compound & space group & theory & remark & total magnetic moment [μB/formula unit] \\
\hline
ZnBe$_2$N$_2$ (zinc beryllium nitride) & Amm2 & HSE06 hybrid DFT & - & 0.00 \\
CsAgO (cesium silver oxide) & I4/mmm & r2SCAN+rVV10 & - & 0.00 \\
SrCrSeO$_6$ & C2 & r2SCAN meta-GGA & - & 0.00 \\
TiW$_2$O$_7$ (titanium tungsten oxide) & P2$_1$ & r2SCAN+U+rVV10 & the magnetic order is undecided & 2.0 \\